Simulation summary

We ran r2SCAN meta-GGA on HfN2Pa2Si [P63/mmc] and found that its smallest supercell area lattice-matched to diamond(001) within 2% is 127 Å².